Calculated properties

Within r2SCAN+U, CoP₄O₁₂ (P-1, No. 2) is found to have a mean Co Bader volume of 7.4 Å^3, a mean P Bader volume of 2.9 Å^3 and a mean O Bader volume of 16.0 Å^3.